{"formula": "CaYAl4", "sg": "F-43m", "xc": "r²SCAN", "shear modulus [GPa]": 55.9, "Young's modulus [GPa]": 133, "Poisson ratio": 0.19, "density [g/cm³]": 3.18, "hydrostatic bulk modulus [GPa]": 72.7, "universal anisotropy index": 0.02}
{"formula": "Zn3La3As3N2", "sg": "P21/m", "xc": "r2SCAN+rVV10", "shear modulus [GPa]": 31, "Young's modulus [GPa]": 81}
{"formula": "IrZrCaO6", "sg": "P-31c", "xc": "r²SCAN", "shear modulus [GPa]": 49.4, "Young's modulus [GPa]": 128, "Poisson ratio": 0.30, "density [g/cm³]": 5.77, "hydrostatic bulk modulus [GPa]": 92.6, "universal anisotropy index": 0.78}
{"formula": "FeCoF6", "sg": "P-1", "xc": "r2SCAN+U", "shear modulus [GPa]": 36, "Young's modulus [GPa]": 80}
{"formula": "In5Ba", "sg": "P6/mmm", "xc": "r²SCAN", "shear modulus [GPa]": 13.9, "Young's modulus [GPa]": 36.7, "Poisson ratio": 0.32, "density [g/cm³]": 6.65, "hydrostatic bulk modulus [GPa]": 33.4, "universal anisotropy index": 0.80}
{"formula": "La3V2O12As", "sg": "C2/c", "xc": "r²SCAN", "shear modulus [GPa]": 49.1, "Young's modulus [GPa]": 131}
{"formula": "In3PdSc12", "sg": "P4/mmm", "xc": "r²SCAN", "shear modulus [GPa]": 33.3, "Young's modulus [GPa]": 85.9, "Poisson ratio": 0.29, "density [g/cm³]": 4.57, "hydrostatic bulk modulus [GPa]": 67.7, "universal anisotropy index": 0.98}
{"formula": "Mg6Ga5Sn", "sg": "Cmmm", "xc": "r²SCAN", "shear modulus [GPa]": 22.0, "Young's modulus [GPa]": 57.9, "Poisson ratio": 0.32, "density [g/cm³]": 4.40, "hydrostatic bulk modulus [GPa]": 52.1, "universal anisotropy index": 0.17}
{"formula": "WV7O16", "sg": "Cm", "xc": "r2SCAN+U", "shear modulus [GPa]": 114, "Young's modulus [GPa]": 292}
{"formula": "GaPtZrMg", "sg": "F-43m", "xc": "r²SCAN", "shear modulus [GPa]": 32.9, "Young's modulus [GPa]": 90.9, "Poisson ratio": 0.38, "density [g/cm³]": 8.98, "hydrostatic bulk modulus [GPa]": 126, "universal anisotropy index": 3.1}
{"formula": "Au4AgMg5", "sg": "P4/mmm", "xc": "r²SCAN", "shear modulus [GPa]": 33.5, "Young's modulus [GPa]": 89.1, "Poisson ratio": 0.33, "density [g/cm³]": 9.60, "hydrostatic bulk modulus [GPa]": 87.3, "universal anisotropy index": 2.4}
{"formula": "V2WSe6", "sg": "C2/m", "xc": "r2SCAN+rVV10", "shear modulus [GPa]": 25.3, "Young's modulus [GPa]": 62.4, "Poisson ratio": 0.23, "density [g/cm³]": 6.75, "hydrostatic bulk modulus [GPa]": 34.6, "universal anisotropy index": 3.8}
{"formula": "RhNiMn6", "sg": "P4/mmm", "xc": "r²SCAN", "shear modulus [GPa]": 74.2, "Young's modulus [GPa]": 183, "Poisson ratio": 0.23, "density [g/cm³]": 7.60, "hydrostatic bulk modulus [GPa]": 115, "universal anisotropy index": 1.3}
{"formula": "La2Ga3Sn3", "sg": "Pmmm", "xc": "r²SCAN", "shear modulus [GPa]": 29.6, "Young's modulus [GPa]": 76.1, "Poisson ratio": 0.29, "density [g/cm³]": 7.03, "hydrostatic bulk modulus [GPa]": 59.0, "universal anisotropy index": 0.50}
{"formula": "C3H5CuIN3S", "sg": "P21/c", "xc": "r2SCAN+rVV10", "shear modulus [GPa]": 5.2, "Young's modulus [GPa]": 14.1, "Poisson ratio": 0.34, "density [g/cm³]": 2.77, "hydrostatic bulk modulus [GPa]": 14.5, "universal anisotropy index": 11}
{"formula": "PdBaSb", "sg": "P63/mmc", "xc": "r2SCAN+rVV10", "shear modulus [GPa]": 22.5, "Young's modulus [GPa]": 59.7, "Poisson ratio": 0.33, "density [g/cm³]": 6.81, "hydrostatic bulk modulus [GPa]": 55.2, "universal anisotropy index": 0.59}
{"formula": "Ca3PdGe3", "sg": "C2/m", "xc": "r2SCAN+rVV10", "shear modulus [GPa]": 41, "Young's modulus [GPa]": 102}
{"formula": "Bi2BaF12", "sg": "P-1", "xc": "r2SCAN+rVV10", "shear modulus [GPa]": 17.3, "Young's modulus [GPa]": 43.4, "Poisson ratio": 0.25, "density [g/cm³]": 6.05, "hydrostatic bulk modulus [GPa]": 29.0, "universal anisotropy index": 0.51}
{"formula": "fluorite-type Sn2Pt", "xc": "r²SCAN", "shear modulus [GPa]": 29, "Young's modulus [GPa]": 80}
{"formula": "Rh3Tl2RbF12", "sg": "R-3m", "xc": "r²SCAN", "shear modulus [GPa]": 15.1, "Young's modulus [GPa]": 39.4, "Poisson ratio": 0.30, "density [g/cm³]": 5.86, "hydrostatic bulk modulus [GPa]": 30.3, "universal anisotropy index": 2.6}
{"formula": "Al3TaN4", "sg": "P63mc", "xc": "r²SCAN", "shear modulus [GPa]": 135, "Young's modulus [GPa]": 341}
{"formula": "IrRuV2", "sg": "P21/m", "xc": "r²SCAN", "shear modulus [GPa]": 103, "Young's modulus [GPa]": 274, "Poisson ratio": 0.33, "density [g/cm³]": 12.1, "hydrostatic bulk modulus [GPa]": 264}
{"formula": "V3MnS6", "sg": "P6322", "xc": "r²SCAN", "shear modulus [GPa]": 50.5, "Young's modulus [GPa]": 118, "Poisson ratio": 0.17, "density [g/cm³]": 3.92, "hydrostatic bulk modulus [GPa]": 57.6, "universal anisotropy index": 0.43}
{"formula": "AlMn2Ag2S6", "sg": "C2/m", "xc": "r²SCAN", "shear modulus [GPa]": 22.1, "Young's modulus [GPa]": 59.1, "Poisson ratio": 0.34, "density [g/cm³]": 4.45, "hydrostatic bulk modulus [GPa]": 52.3, "universal anisotropy index": 4.3}
{"formula": "Pd9Mn7", "sg": "I4/mmm", "xc": "r²SCAN", "shear modulus [GPa]": 67, "Young's modulus [GPa]": 174}
{"formula": "La2Mg3Rh2", "sg": "C2/m", "xc": "r²SCAN", "shear modulus [GPa]": 21.2, "Young's modulus [GPa]": 57.1, "Poisson ratio": 0.35, "density [g/cm³]": 5.76, "hydrostatic bulk modulus [GPa]": 60.3, "universal anisotropy index": 1.8}
{"formula": "Ni2TiMg3", "sg": "Fd-3m", "xc": "r²SCAN", "shear modulus [GPa]": 53.3, "Young's modulus [GPa]": 133, "Poisson ratio": 0.24, "density [g/cm³]": 4.09, "hydrostatic bulk modulus [GPa]": 86.4, "universal anisotropy index": 0.06}
{"formula": "Sc2Ba3O5Br2", "sg": "I4/mmm", "xc": "r2SCAN+rVV10", "shear modulus [GPa]": 41.5, "Young's modulus [GPa]": 103, "Poisson ratio": 0.24, "density [g/cm³]": 5.43, "hydrostatic bulk modulus [GPa]": 59.7, "universal anisotropy index": 1.2}
{"formula": "Ga3PdCa3Si2", "sg": "P-62m", "xc": "r²SCAN", "shear modulus [GPa]": 48.9, "Young's modulus [GPa]": 119, "Poisson ratio": 0.22, "density [g/cm³]": 4.58, "hydrostatic bulk modulus [GPa]": 70.1, "universal anisotropy index": 0.27}
{"formula": "Os4LaB4", "sg": "P42/n", "xc": "r²SCAN", "shear modulus [GPa]": 120, "Young's modulus [GPa]": 313, "Poisson ratio": 0.30, "density [g/cm³]": 13.5, "hydrostatic bulk modulus [GPa]": 265, "universal anisotropy index": 0.25}
{"formula": "Cd11Ge2Te11", "sg": "Pmm2", "xc": "r2SCAN+rVV10", "shear modulus [GPa]": 14, "Young's modulus [GPa]": 39}
{"formula": "Cu4MgNd", "sg": "F-43m", "xc": "r²SCAN", "shear modulus [GPa]": 40.4, "Young's modulus [GPa]": 106, "Poisson ratio": 0.31, "density [g/cm³]": 7.31, "hydrostatic bulk modulus [GPa]": 95.1, "universal anisotropy index": 0.19}